Computed values

Calculations on hexagonal Li$_2$O$_2$ (space group P6$_3$/mmc) with PBEsol, with HSE06's band energies yield an in-plane (basal) mobility of electrons in a uniaxial crystal of 12 cm²/Vs.